DFT results

crystal	space group	functional	result
Sr4Th3PuN8	R-3m	r²SCAN	unit cell volume (hexagonal axes) 858.2 Å³; number of atoms in the cell 48; volume per atom 17.88 Å³
C6H14ClEuN10O7	P-1	r²SCAN+rVV10	unit cell volume 767.5 Å³; number of formula units Z 2; volume per atom 9.840 Å³
NaBa3TaO6	R-3c	r²SCAN	unit cell volume (hexagonal axes, 66 atoms) 1096 Å³
LaInSe2	Pm	optB88-vdW	unit cell volume 109.3 Å³; number of formula units Z 1
Ge3Si	P3m1	optB88-vdW	unit cell volume 92.80 Å³; number of formula units Z 1
Cd3ZnO4	Pmn2_1	r²SCAN	unit cell volume 240.5 Å³; number of formula units Z 2; volume per atom 15.03 Å³
BaCdSe2	P6_3/mmc	SG4	unit cell volume (8 atoms) 221.5 Å³; volume per atom 27.69 Å³
TaTe4 (tantalum tetratelluride)	P4/mcc	GGA-PBEsol	unit cell volume 285.1 Å³; number of formula units Z 2; volume per atom 28.51 Å³
TiSeTe	P-3m1	PBE+D3(BJ)	unit cell volume 141.8 Å³; number of formula units Z 2
Co4AlSiO8	F-43m	PET-OMat-S (machine-learned potential)	unit cell volume (56 atoms) 558.0 Å³
Ta10ZrV	C2/m	GGA-PBEsol	unit cell volume 421.6 Å³; number of atoms in the cell 24
SrLaFeSnO6	Pc	r²SCAN+U	unit cell volume (Z = 2) 256.0 Å³
Ta3WSe6	R3	PET-OMAD-S (machine-learned potential)	unit cell volume (hexagonal axes, 30 atoms) 585.0 Å³
Sc2ZrAg3	P4/mmm	r²SCAN	unit cell volume (Z = 1) 119.5 Å³
delafossite silver indium oxide	-	LAK	unit cell volume (hexagonal axes, 12 atoms) 184.4 Å³
AuAg4Sn	Pm	HSE	unit cell volume 112.3 Å³; number of formula units Z 1
KCu3Ni3Sc(P2O7)4	P1	r²SCAN+U	unit cell volume 488.4 Å³; number of atoms in the cell 44
PbCdTeO6	P312	r²SCAN	unit cell volume (9 atoms) 121.2 Å³
CsRbSb2S4	C2	HSE	unit cell volume 575.0 Å³; number of atoms in the cell 16; volume per atom 35.94 Å³
TaFe2Rh	I4/mmm	BEEF-vdW	unit cell volume 112.6 Å³; number of atoms in the cell 8
W7Mo	P-4m2	EAM (force field)	unit cell volume 132.9 Å³; number of formula units Z 1
La4Pb3	I-43d	r²SCAN	unit cell volume 979.7 Å³; number of formula units Z 4
RbCl2	C2/m	BEEF-vdW	unit cell volume (Z = 4) 458.6 Å³; volume per atom 38.22 Å³
Ce2MoTcSi2	P-4m2	GGA-PBE	unit cell volume (6 atoms) 125.0 Å³